Simulation summary

Ba2FeRhO6 [Fm-3m, no. 225]; r2SCAN+U; ε″ (interband, 0.5 eV) 1.9; ε″ (interband, 0.75 eV) 0.42; ε″ (interband, 1 eV) 1.2; ε″ (interband, 1.25 eV) 4.4; ε″ (interband, 1.5 eV) 5.4; ε″ (interband, 2 eV) 5.5
YAlO3 (110) (Pnma) grown on BaI2 (001) (Pnma); r2SCAN+rVV10; interfacial work of separation 0.846 J m⁻²; shortest distance across the interface 2.54 Å; interfacial dipole energy -0.295 eV
Nd3WO6(BO3) [P63]; r2SCAN; mean vibrational wavenumber of the Nd sublattice 142 cm^-1; mean vibrational wavenumber of the W sublattice 199 cm^-1; mean vibrational wavenumber of the B sublattice 909 cm^-1; mean vibrational wavenumber of the O sublattice 454 cm^-1
BaSrCu2As2 [P-3m1, no. 164]; r2SCAN; solar-weighted absorptance of an optically thick sample 62 %; visible light transmittance of a 10 nm film 30 %; width of the hyperbolic region 0.00 eV; interband ε_2 averaged over 800–2500 nm 1.3
Hf3Si5Ge [C2], on the lattice of Ti3Si5Ge; r2SCAN; Debye temperature derived from elastic moduli 527.4 K
Y6PdBr10 [P-1, no. 2], p-type carriers; HSE06+SOC; maximum PF/τ at 300 K 7.1 ×10¹⁰ W/(m K² s); maximum PF/τ at 600 K 12 ×10¹⁰ W/(m K² s); maximum PF/τ at 900 K 12 ×10¹⁰ W/(m K² s)
Ca2CuO2Br2 [I4/mmm, no. 139]; HSE06; calculated smallest direct gap 3.55 eV
NiPtAl2 [Fm-3m, no. 225]; HSE12s; bulk modulus 188 GPa